SG4 run on tetragonal Pb4MgSSe4 (space group I4/m) finished: me* = 0.19 mₑ
r2SCAN+rVV10 run on orthorhombic CaLiRb2I5 (space group Cmc21) finished: principal EFG component Vzz at the Li site = 0.097 ×10²¹ V/m², ηQ(Li) = 0.48, absolute value of eQV_zz/h at the lithium nucleus = 0.094 MHz, highest NQR transition frequency for Li = 0.049 MHz, principal EFG component Vzz at the Ca site = -1.36 ×10²¹ V/m², ηQ(Ca) = 0.62
r2SCAN+U run on orthorhombic Mo2CrF9 (space group Cmcm), (001)-oriented surface finished: γ_surf = 0.78 J m-2
DFT (r2SCAN) run on Ti2Ni2Sn (space group P42/mnm), neutral Ti vacancy (7-fold site), 40-atom cell finished: average outward displacement of the defect's nearest neighbors = 0.007 angstrom, displacement d_max of the most displaced host atom = 0.124 angstrom
mBEEF run on rhombohedral TlKO2 (space group R-3m), (11-20)-oriented surface, 6.9 Å thin film finished: E_vac − E_CBM = 3.02 eV
DFT (r2SCAN) run on cubic Fe4ZrY (space group F-43m) finished: calculated density = 7.09 g/cm³, energy relative to competing phases = 34 meV/atom, cohesive energy (E_coh) = 4.82 eV per atom, DOS(EF) = 0.31 per eV per atom
DFT-PBEsol run on tetragonal InBiO2S (space group P4mm) finished: shear modulus (VRH average) = 28.45 GPa, E_VRH = 77.40 GPa, elastic stiffness constant C11 = 153.9 GPa, elastic stiffness constant C12 = 89.44 GPa, elastic stiffness constant C13 = 56.37 GPa
r2SCAN with HSE06 band edges run on thortveitite (Sc2Si2O7), N_O center, 4i site at (0.39, 0, 0.72), under the growth conditions most favorable for the defect (remark: further charges may be stable) finished: defect formation energy at mid-gap = 2.05 eV
DFT (r2SCAN) run on ScHf2Ir4Zn (space group R-3m) finished: magnetic moment per atom = 0.11 Bohr magnetons per atom
r2SCAN+rVV10 run on orthorhombic Ru2Ca2SrO7 (space group Cmc21) (remark: the magnetic order is undecided) finished: largest local moment = 1.12 μ_B, volume magnetization μ0M = 0.32 T, magnitude of the spin polarisation P at the Fermi energy = 100 %, ferromagnetic stabilization energy relative to the lowest competing magnetic order = 0.0 meV per magnetic atom
DFT-PBEsol run on cubic TiInAg3Se4 (space group P-43m) finished: computed energy band gap = 1.21 eV
r2SCAN shifted to the HSE06 gap run on BaMnO2Se (space group Cmcm) finished: long-wavelength refractive index = 2.32, high-frequency dielectric constant ε∞ = 5.36, n at 589 nm = 2.55, birefringence in the long-wavelength limit = 0.151, birefringence at a wavelength of 589 nm = 0.283, direct absorption edge (α = 1 μm⁻¹) = 1.39 eV